Calculations on Ba1 H4 Rb2 (I-42d, No. 122) with HSE06 yield a computed E_g (direct) of 3.93 eV and a computed band gap including spin-orbit coupling of 3.81 eV. Calculations on Mo1 O6 Pd1 Sr2 (C2/m, No. 12) with HSE06 yield a computed E_g (direct) of 2.64 eV and a computed band gap including spin-orbit coupling of 2.46 eV. Calculations on ordered Rb0.75K0.25F (Pm-3m, No. 221) with HSE06 yield a computed E_g (direct) of 7.66 eV and a computed band gap including spin-orbit coupling of 7.65 eV. With HSE06, we obtain for austinite calcium zinc arsenate hydroxide a computed E_g (direct) of 4.87 eV and a computed band gap including spin-orbit coupling of 4.87 eV.